Calculated properties

Q: What does r²SCAN with spin-orbit coupling give for Tl₃NbS₄ (I4̄3m)?
A: The valence-band-edge spin splitting calculated with r²SCAN is 2 meV, the r2SCAN Rashba coefficient αR at the valence band maximum is 0.13 eV Å, the fraction of the valence-band-edge spin texture along a single axis (r2SCAN) is 100 % and the overall single-axis fraction of the VBM spin texture (r2SCAN) is 33 %.

Task: estimate the r²SCAN result for β-brass (CuZn) (Pm3̄m).
Answer: ΔHf -0.11 eV/atom
As measured, it has a formation enthalpy of -23.45 kJ/mol (β′, 298 K).

Q: What does r²SCAN give for FeNb2Se4 (Cm)?
A: The maximum on-site magnetic moment is 3.04 μ_B, the saturation magnetization is 0.06 T and the magnitude of the spin polarization at the Fermi level is 38 %.

Task: estimate the r²SCAN+rVV10 result for CsPbBiBr₆ (P2₁).
Answer: volume 35.5 Å³ per atom

Q: What does GGA-PBE give for antiperovskite tetracobalt nitride?
A: The calculated density is 8.05 g/cm3, the formation energy ΔEcp relative to the most competing phases is 92 meV/atom, the cohesive energy of the solid is 4.98 eV/atom and the electronic density of states at the Fermi level N(EF) is 1.49 per eV per atom.

Task: estimate the GGA-PBE result for AgIrF₇ (Imma).
Answer: maximum on-site magnetic moment 0.94 μ_B, saturation magnetization 0.14 T, magnitude of the spin polarization at the Fermi level 78 % and FM stabilisation energy against the most favourable competing order 5 meV per magnetic atom

Q: What does r²SCAN give for WRe₂Ni (Cmcm)?
A: The calculated density is 18.34 g/cm3, the cohesive energy of the solid is 6.94 eV/atom and the electronic density of states at the Fermi level N(EF) is 0.75 per eV per atom.

Task: estimate the r²SCAN result for LiY₂Si₂ (P4/mbm).
Answer: ΔHf -0.71 eV/atom